First-principles data

[r2SCAN] Mn3Ta2Ti [P4/mmm, tetragonal]: electrons per atom (filled shells, Ti 3d) = 2.9, band centre from the Fermi level (filled shells, Ti 3d) = -1.67 eV, electrons per atom (filled shells, Ta 5d) = 4.1, band centre from the Fermi level (filled shells, Ta 5d) = -2.63 eV, electrons per atom (filled shells, Mn 3d) = 6.0, band centre from the Fermi level (filled shells, Mn 3d) = -1.59 eV
[r2SCAN] Gd6Zn23 [Fm-3m, cubic]: largest spin moment within a sphere = 7.19 μB, best other order less best altermagnet = -20 meV per magnetic atom